DFT results

SrAg2SiSe2S2 (#5) by r²SCAN+SOC (remark: The undoped crystal's own electrons and holes change the coefficient by 10 μV/K or more up to 10¹⁸ per cm³ at 900 K, and the second set's often at heavier doping and lower temperature too. Those values hang on the gap, and on giving electrons and holes the same relaxation time. r2SCAN usually makes a gap too narrow. HSE06 gives these bands a gap of 1.35 eV) -> S_undoped(600 K) with DOS scattering -402 μV/K, S_undoped(900 K) with DOS scattering -267 μV/K
Ba3CrO6 (#36) by r²SCAN+SOC (remark: The undoped crystal's own electrons and holes change the coefficient by 10 μV/K or more up to 10¹⁸ per cm³ at 600 K and up to 10¹⁹ at 900 K, and the second set's often at heavier doping and lower temperature too. Those values hang on the gap, and on giving electrons and holes the same relaxation time. r2SCAN usually makes a gap too narrow. HSE06 gives these bands a gap of 1.86 eV) -> S_undoped(600 K) with DOS scattering 839 μV/K, S_undoped(900 K) with DOS scattering 564 μV/K
Cu2MgSe2 (R-3m) by HSE06+SOC -> S_undoped(900 K) with DOS scattering -696 μV/K
Zr2Pd2AlSb (I-42d) by r²SCAN+SOC (remark: The undoped crystal's own electrons and holes change the coefficient by 10 μV/K or more up to 10¹⁹ per cm³ at 600 K and up to 10²⁰ at 900 K, and the second set's often at heavier doping and lower temperature too. Those values, of which some even have their sign reversed, hang on the gap, and on giving electrons and holes the same relaxation time. HSE06 gives these bands a gap of 0.79 eV) -> S_undoped(600 K) with DOS scattering -549 μV/K, S_undoped(900 K) with DOS scattering -389 μV/K